Crystal & Symmetry & Case & Functional & Energy in RPBE above the mixture of its competing phases [meV per atom] \\
\hline
Zr2Ge & I4/mcm & compare: mixture & RPBE against the same mixture relaxed again & -18 \\